{"compound": "monoclinic Hf2Cu3LiO6", "space_group": "C2/m", "method": "r2SCAN+U", "magnetization M [μB per atom]": 0.00}
{"compound": "V5NiRh6", "space_group": "Immm", "method": "DFT-r2SCAN", "bulk modulus B_0 [GPa]": 240}
{"compound": "X1-LSO", "method": "DFT-r2SCAN", "relative change in cell parameter a (%) for a relative volume change of 1%": 0.42, "Δb/b (%) per 1% ΔV/V": -0.04, "axial strain ε_c (%) at a volume strain of 1%": 0.42}
{"compound": "Mg2CdZn2O5", "space_group": "I-4m2", "method": "MACE-MPA-0 (machine-learned potential)", "average volume per atom [A^3/atom]": 13.1}